crystal  space group  system  method  remark  result
Mg2PN3  Cmc21  -  PBE0  -  computed smallest direct gap 6.582 eV
AgRuCl6 (silver ruthenium chloride)  R-3, no. 148  -  r²SCAN  -  electron density of states mass 1.8 m_e; effective density of conduction states at 300 K 6e+19 per cm³; distance to the next conduction band of its spin 0.12 eV; hole mass 4.7 m_e; hole density of states mass 8.1 m_e; effective density of valence states at 300 K 5.8e+20 per cm³
sulfurous oxychloride  P21/c, no. 14  at 2 GPa  HSE06+BSE  -  binding energy of the lowest direct exciton 1.835 eV; energy of the lowest bright exciton 3.163 eV; refractive index at 589 nm with excitons 2.015
Zr-Au-Ag compound Zr2AuAg  P4/mmm, no. 123  -  vdW-DF3-opt2  doubtful: it includes the strain energy of another functional's geometry  formation energy -0.29 eV per atom
Tl3Tm3PaS8 (thallium thulium protactinium sulfide)  R-3m, no. 166  -  r2SCAN+rVV10  -  mean electron effective mass 1.70 electron masses
BaTiO3(110) (P4mm)/Ba2ZrO4(001) (I4/mmm) heterojunction  -  -  r2SCAN+rVV10 with HSE06 band edges  -  valence offset (film less substrate) -1.02 eV; conduction offset (film less substrate) -2.34 eV
crystalline Cu on amorphous ZrO2 with 4.5 O/nm² between them  -  -  r²SCAN  a learned potential made the glass; this method failed its lab check  effective work function 5.417 eV
Mg-Cu-Al compound MgCu4Al3  P4/mmm, no. 123  -  r²SCAN  -  states at the Fermi level 0.22 per eV per atom